| Formula | Space group | Method | Cell volume (hexagonal axes, Z = 3) [Å³] | Volume per atom [Å³] |
|---|---|---|---|---|
| InCr₂SbO₆ | R3, no. 146 | PBE+U | 356.1 | 11.87 |